First-principles data

r2SCAN gives CuPdAu7 in P312 a mass density of 17.16 g/cm3, an average nearest-neighbour interatomic distance of 2.803 Å, a lattice parameter a of 4.985 Å, a lattice parameter c of 6.964 Å, an average bond length from Pd to its 12 closest atoms of 2.845 Å and an average bond length from Cu to its 12 closest atoms of 2.838 Å.
r2SCAN gives CuZn2GaS4 in No. 17 a mass density of 4.27 g/cm3, an E_hull (compound itself excluded from the hull) of 4 meV per atom and a cohesive energy per atom of 3.52 eV/atom.
r2SCAN+rVV10 predicts that Th2Se3 in R-3m has a mass density of 7.77 g/cm3, an E_hull (compound itself excluded from the hull) of 158 meV per atom, a cohesive energy per atom of 5.98 eV/atom and a N(EF) of 0.48 per eV per atom.
r2SCAN+rVV10 predicts that SrAu2SiSe4 in No. 23 has a mass density of 6.62 g/cm3 and a cohesive energy per atom of 3.92 eV/atom.
r2SCAN gives MgZrAu in No. 129 a mass density of 8.587 g/cm3, an average nearest-neighbour interatomic distance of 2.868 Å, a lattice parameter a of 3.343 Å, a lattice parameter c of 10.81 Å and a mean Au-site bond distance (CN = 12) of 3.041 Å.
r2SCAN gives LiMg3B8C8 in No. 3 a mass density of 2.31 g/cm3, a cohesive energy per atom of 6.04 eV/atom and a N(EF) of 0.209 per eV per atom.
r2SCAN predicts that Cu2CdGe3S8 in No. 3 has a mass density of 3.99 g/cm3, an E_hull (compound itself excluded from the hull) of 36 meV per atom and a cohesive energy per atom of 3.57 eV/atom.
r2SCAN predicts that Fe3Co in No. 11 has a mass density of 8.18 g/cm3.
r2SCAN+rVV10 predicts that Cd2FeI6 in No. 162 has a mass density of 5.56 g/cm3, an E_hull (compound itself excluded from the hull) of 19 meV per atom and a cohesive energy per atom of 2.38 eV/atom.
r2SCAN gives NiAs-type nickel bismuthide in No. 194 a mass density of 11.55 g/cm3, a cohesive energy per atom of 3.42 eV/atom and a N(EF) of 0.63 per eV per atom.
r2SCAN predicts that Ti3Sn7O20 in Cmmm has a mass density of 6.18 g/cm3, an E_hull (compound itself excluded from the hull) of 30 meV per atom and a cohesive energy per atom of 5.40 eV/atom.
r2SCAN predicts that Cu3ScO3 in No. 3 has a mass density of 5.46 g/cm3, an E_hull (compound itself excluded from the hull) of 131 meV per atom, a cohesive energy per atom of 5.04 eV/atom and a N(EF) of 0.07 per eV per atom.
r2SCAN gives CsAl3Si in No. 62 a mass density of 2.73 g/cm3, a cohesive energy per atom of 3.20 eV/atom and a N(EF) of 0.019 per eV per atom.
r2SCAN+U+rVV10 gives iron(II) hydrazinium sulfate in No. 2 a mass density of 2.44 g/cm3.
r2SCAN predicts that Ga2GeO5 in No. 58 has a mass density of 4.94 g/cm3, an E_hull (compound itself excluded from the hull) of 14 meV per atom and a cohesive energy per atom of 4.94 eV/atom. In experiments on it, the density is 4.98 g/cm³.
r2SCAN+rVV10 gives a-Ba–Te–O (14.5 at.% Ba, 23.7 at.% Te and 61.8 at.% O) (remark: a learned potential made the glass) a ρ of 5.342 g/cm3, a Young modulus of 35.9 GPa, an average number of nearest neighbors per cation of 5.26, an avg. bond length of 2.428 Å and a formation energy E_f of -1.84 eV/atom.
r2SCAN+U predicts that FeScO3 in No. 194 has a mass density of 4.38 g/cm3.
r2SCAN predicts that Ag6HgBr8 in No. 225 has a mass density of 6.39 g/cm3, an E_hull (compound itself excluded from the hull) of 5 meV per atom and a cohesive energy per atom of 2.36 eV/atom.
HSE06 predicts that Ca2ZrPdO6 in Fm-3m has a mass density of 4.976 g/cm3, an average nearest-neighbour interatomic distance of 2.120 Å, a lattice parameter a of 7.932 Å and a mean Ca-site bond distance (CN = 12) of 2.805 Å.
r2SCAN+U predicts that TiGeMoO6 in No. 33 has a mass density of 5.61 g/cm3 and an E_hull (compound itself excluded from the hull) of 36 meV per atom.
r2SCAN+rVV10 predicts that amorphous Sb19Se47S34 has a ρ of 4.066 g/cm3 and an avg. bond length of 2.437 Å.
r2SCAN predicts that barium oxide in No. 38 has a mass density of 4.46 g/cm3, an E_hull (compound itself excluded from the hull) of 270 meV per atom and a cohesive energy per atom of 4.93 eV/atom. Experiment gives BaO (Fm-3m) a cohesive energy of 983 kJ/mol, or 5.09 eV per atom (298.15 K, enthalpy of atomisation at 298 K). Experiment gives BaO (cubic, Fm-3m) a density of 5.992 g/cm³ (single crystal, 298 K).
r2SCAN+rVV10 predicts that a-GeSiSeS (atomic ratio Ge:Si:Se:S = 23:11:40:26) (remark: a learned potential made the glass) has a ρ of 3.364 g/cm3, a Young modulus of 14.113 GPa, a mean coordination of 2.673, an avg. bond length of 2.293 Å and a formation energy E_f of -0.320 eV/atom.
r2SCAN+U gives Lu2CrSbO7 in No. 15 a mass density of 8.20 g/cm3 and an E_hull (compound itself excluded from the hull) of -16 meV per atom.